Calculated properties

In4AlP4Sb (space group Imm2) / MACE-MPA-0 (machine-learned potential) / bulk modulus K 65 GPa
cesium gold chloride (Cs$_{4}$AuCl$_{3}$) (space group #123) / r2SCAN+rVV10 / bulk modulus K 20 GPa